Computed values

r2SCAN meta-GGA run on intermetallic Mn₂RhPt (I4/mmm) finished: volume = 14.2 Å³ per atom
r2SCAN meta-GGA run on Na2CdBr3Cl (Amm2) finished: volume = 28.4 Å³ per atom
r2SCAN meta-GGA run on Ti4VFe5 (P4/mmm) finished: volume = 13.3 Å³ per atom
r2SCAN+rVV10 run on intermetallic AuSnBi₂ (P4/nmm) finished: volume = 28.5 Å³ per atom
r2SCAN+rVV10 run on Cs₂FeTe₃ (cesium iron telluride) (Cmcm) finished: volume = 39.9 Å³ per atom
Stillinger-Weber (force field) run on Cd₂Zn₂STe₂Se (Pm) finished: volume = 27.3 Å³ per atom
DFT (PBEsol) run on intermetallic CaScBi₂ (R3̄m) finished: volume = 29.3 Å³ per atom
r2SCAN+rVV10 run on intermetallic ScAg₃GaBi₃ (Pmm2) finished: volume = 23.1 Å³ per atom
r2SCAN meta-GGA run on VCo5Al4 (P4/mmm) finished: volume = 11.6 Å³ per atom
TM run on KYO₂ (potassium yttrium oxide) (P6₃/mmc) finished: volume = 16.0 Å³ per atom
r2SCAN meta-GGA run on intermetallic TaWMo₄ (P3̄m1) finished: volume = 16.0 Å³ per atom
r2SCAN meta-GGA run on Rh₄Zn₃As (rhodium zinc arsenide) (P4/mmm) finished: volume = 13.4 Å³ per atom